Computed values

formula; space group; functional; result
Na2MnZr2Te6; C2/m; r2SCAN+rVV10; "cell volume V 663.1 Å³; number of formula units Z 2"
BaS2 (barium disulfide); C2/c, monoclinic; RPBE; conventional cell volume (Z = 4) 381.7 Å³
LiYPtSn; F-43m; MS2; "unit-cell volume 296.1 Å³; number of formula units Z 4"
MoVZr; Imma, orthorhombic; r²SCAN; "volume of the conventional unit cell 208.4 Å³; number of atoms in the cell 12"
GaHfNiPd; F-43m, cubic; GGA-PBEsol; "cell volume (16 atoms) 237.2 Å³; volume per atom 14.82 Å³"
Bi2CdGaHf4N2; P6_3/mmc, hexagonal; r²SCAN; "unit cell volume 391.8 Å³; number of atoms in the cell 20"
Y3ScAu4; Im-3m; PET-OMat-S (machine-learned potential); "volume of the conventional unit cell 360.3 Å³; number of formula units Z 2"
Ca8Pt; Fm-3m, cubic; PET-OMat-S (machine-learned potential); cell volume V (Z = 4) 1413 Å³
CuLa4O12Rh2Zn; P-1, triclinic; r2SCAN+U; "unit-cell volume 249.0 Å³; number of atoms in the cell 20"
ordered Ir2Ge0.75Si0.25; Pmm2, orthorhombic; GGA-PBEsol; "cell volume 169.3 Å³; number of atoms in the cell 12"
TiWNi4; F-43m; PET-OMat-S (machine-learned potential); "unit cell volume (24 atoms) 296.2 Å³; volume per atom 12.34 Å³"
Sb2SiZn; I-42d, tetragonal; PET-OMAD-S (machine-learned potential); "volume of the conventional unit cell 433.1 Å³; number of atoms in the cell 16"
NaCl-type magnesium selenide; -; PET-OMat-S (machine-learned potential); "unit cell volume 167.0 Å³; number of atoms in the cell 8"
Ir2CuZn; C2/m; HSE; "cell volume 108.1 Å³; number of atoms in the cell 8; volume per atom 13.51 Å³"
Be4P6S18; C2/m, monoclinic; r2SCAN+rVV10; "unit cell volume 1153 Å³; number of atoms in the cell 56"
AgInTe2 (silver indium ditelluride); P-4m2, tetragonal; revTPSS; "cell volume V 135.1 Å³; number of atoms in the cell 4"